Calculated properties

1. Sm2Mo4O15 in #2: r²SCAN K 61.4 GPa
2. C2H10Ce2F10N2 in #15: r2SCAN+rVV10 K 52.0 GPa
3. Ba3IrPt in #166: r2SCAN+rVV10 K 17.3 GPa
4. Cs2Li2TiO4 in #2: r²SCAN K 37.8 GPa
5. TlPt3O4 in #225: r²SCAN K 180 GPa
6. MgSn2Se4 in #12: r2SCAN+rVV10 K 43.5 GPa
7. M'-LuTaO4 in P2/c: r²SCAN K 114 GPa